Computed values

We ran r²SCAN on SrRhSi (P4/nmm, tetragonal) and found that its unit cell volume (6 atoms) is 149.0 Å³ and its volume per atom is 24.84 Å³.
We ran HSE on In4Al4As5PSb2 (P1, triclinic) and found that its unit cell volume is 425.4 Å³ and its number of atoms in the cell is 16.
When BaAgSb (P63/mmc, hexagonal) is calculated with GGA-PBEsol, the unit-cell volume (6 atoms) is 181.9 Å³ and the volume per atom is 30.32 Å³.
When Zn2SSe (P-4m2, tetragonal) is calculated with LAK, the unit cell volume is 87.94 Å³ and the number of formula units Z is 1.